First-principles data

r2SCAN+rVV10 gives monoclinic C8N4S3 (P2_1/c, monoclinic) a volume of the unit cell of 922.2 Å³ and a number of atoms in the cell of 60. PBEsol predicts that TiNbNi2Zn2 (P-3m1) has a unit cell volume of 78.82 Å³ and a number of formula units Z of 1. PBE predicts that diamond-cubic Ge has a cell volume V of 191.1 Å³ and a number of atoms in the cell of 8. r2SCAN+U predicts that triclinic Ra2CuV2F12 (P1, triclinic) has a volume of the conventional unit cell (Z = 1) of 240.9 Å³. PBEsol predicts that trigonal Ga2AlBi3 (P-3m1, trigonal) has a unit-cell volume (6 atoms) of 149.1 Å³ and a volume per atom of 24.85 Å³. r2SCAN+rVV10 gives monoclinic CrPSe4 (C2/m, monoclinic) a unit cell volume (Z = 4) of 563.5 Å³. PBEsol gives rhombohedral Be3ZnS3Se (R3m, rhombohedral) a cell volume (hexagonal axes) of 386.1 Å³, a number of atoms in the cell of 24 and a volume per atom of 16.09 Å³. r2SCAN gives tetragonal Ba2RuNbO6 (P4/mmm, tetragonal) a unit cell volume of 134.0 Å³, a number of formula units Z of 1 and a volume per atom of 13.40 Å³.